Simulation summary

We ran r2SCAN with hybrid band edges on GaN covered by a-Ti0.9Ga0.1O1.95 (remark: a learned potential made the glass; this method failed a lab check: barrier for electrons) and found that its conduction band offset (Ti0.9Ga0.1O1.95 relative to GaN) is 0.733 eV.